1. C₅H₇AgO₂ (P2₁/c, #14): r2SCAN+rVV10 formation energy -0.3 eV per atom
2. CaPd7Bi2 (I4/mmm): r2SCAN interband ε2 (0.5 eV) 47, interband ε2 (0.75 eV) 61, interband ε2 (1 eV) 40, interband ε2 (1.25 eV) 29, interband ε2 (1.5 eV) 21, interband ε2 (2 eV) 23
3. Cu2MnIn (Fm-3m): r2SCAN mean Bader basin volume (Cu) 14.3 Å³, mean Bader basin volume (Mn) 12.6 Å³, mean Bader basin volume (In) 17.4 Å³
4. Rb₃AcU₂O₉ (P3̄m1, #164): r2SCAN energy above hull 23 meV/atom, cohesive energy 5.87 eV/atom, density 6.94 g/cm³, formation energy with spin-orbit coupling -3.084 eV/atom
5. Sc2Te3 (R-3c): r2SCAN+rVV10 bulk modulus 54 GPa
6. C₉H₈BrIOSe (P2₁, #4): r2SCAN+rVV10 shifted to the HSE06 gap refractive index at long wavelengths 1.89, electronic permittivity 3.58, refractive index at 589 nm 1.95, birefringence at long wavelengths 0.420, birefringence at 589 nm 0.486, Abbe number 18
7. TaWSi4 (C2/m): r2SCAN nearest neighbours (Si–Si) 2.62 Å, nearest neighbours (W–Si) 2.63 Å, nearest neighbours (Ta–Si) 2.66 Å
8. LuF₃ (Pm3̄m, #221), optimized from Pm-3m input geometry: HSE06+BSE (remark: doubtful) binding energy of the lowest direct exciton 4.181 eV, energy of the lowest bright exciton 5.071 eV, refractive index at 589 nm with excitons 1.510; vs experiment: LuF3 (Pnma): refractive index = 1.525 (at 589 nm, only one index listed)